DFT-r2SCAN run on Y3NiIr (C2/m) finished: formation energy = -0.58 eV/atom
DFT-r2SCAN run on BaAuGaSe3 (No. 85) finished: formation energy = -1.15 eV/atom
DFT-r2SCAN run on Sc2Mg2Zn (No. 65) finished: formation energy = -0.10 eV/atom
DFT-r2SCAN run on Li2IrO3 (No. 2) finished: formation energy = -1.56 eV/atom
DFT-r2SCAN run on Zr3TaRu4 (No. 166) finished: formation energy = -0.63 eV/atom
r2SCAN+U+rVV10 run on Tl16SrLa15Ti15VO64 (No. 99) finished: formation energy = -2.96 eV/atom
DFT-r2SCAN run on VAsO4 (No. 60) finished: formation energy = -1.83 eV/atom
DFT-HSE06 run on Ga3BNAs3 (No. 8) (remark: doubtful: it includes the strain energy of another functional's geometry) finished: formation energy = -0.11 eV/atom